Simulation summary

BiAsSe3 (space group P21/m); r²SCAN + spin-orbit coupling (remark: The undoped crystal's own electrons and holes change the coefficient by 10 μV/K or more up to 10¹⁸ per cm³ at 300 K, up to 10¹⁹ at 600 K and up to 10²⁰ at 900 K, and the second set's often at heavier doping and lower temperature too. Those values hang on the gap, and on giving electrons and holes the same relaxation time. r2SCAN usually makes a gap too narrow. HSE06 gives these bands a gap of 0.30 eV); electrical conductivity per relaxation time σ/τ of the undoped material at 300 K: 0.072 ×10¹⁸ per Ω m s; electrical conductivity per relaxation time σ/τ of the undoped material at 600 K: 0.94 ×10¹⁸ per Ω m s; electrical conductivity per relaxation time σ/τ of the undoped material at 900 K: 2.8 ×10¹⁸ per Ω m s
Ca3In2As4 (space group Pnnm); r²SCAN + spin-orbit coupling (remark: The undoped crystal's own electrons and holes change the coefficient by 10 μV/K or more up to 10¹⁸ per cm³ at 900 K, and the second set's often at heavier doping and lower temperature too. Those values hang on the gap, and on giving electrons and holes the same relaxation time. r2SCAN usually makes a gap too narrow. HSE06 gives these bands a gap of 0.82 eV); intrinsic σ/τ along the a axis at 300 K: 4.4e-06 ×10¹⁸ per Ω m s; intrinsic σ/τ along the a axis at 600 K: 0.0049 ×10¹⁸ per Ω m s; intrinsic σ/τ along the a axis at 900 K: 0.063 ×10¹⁸ per Ω m s; conductivity-to-relaxation-time ratio (undoped, b direction, 300 K): 2.3e-06 ×10¹⁸ per Ω m s; conductivity-to-relaxation-time ratio (undoped, b direction, 600 K): 0.0028 ×10¹⁸ per Ω m s; conductivity-to-relaxation-time ratio (undoped, b direction, 900 K): 0.036 ×10¹⁸ per Ω m s